Ti3NbAl2 (P-3m1), interstitial O by DFT (r2SCAN) → E_bind (single O interstitial) 4.33 eV, partial atomic volume of a single added O atom 6.0 Å^3